DFT results

Pr4S5F2 (C2/m, monoclinic) / HSE06 hybrid DFT (remark: 4f levels left out) / calculated band gap 1.46 eV
TlYSe2 (R-3m) / HSE06 hybrid DFT / calculated band gap 1.48 eV
Cm2Zr3O9 (P1, triclinic) / r2SCAN meta-GGA / calculated band gap 2.90 eV
CuCaN (P6_3/mmc, hexagonal) / DFT (PBEsol) / calculated band gap 0.00 eV
KF (Fm-3m, cubic) / DFT (PBE) / calculated band gap 6.27 eV [expt.: band gap = 10.9 eV]
BiSbSi2Se6 (R3, rhombohedral) / optB88-vdW / calculated band gap 0.48 eV
GaIn4NAs4 (Imm2, orthorhombic) / DFT-LDA / calculated band gap 0.00 eV
ReKP2 (P6_3/mmc, hexagonal) / r²SCAN+rVV10 / calculated band gap 0.80 eV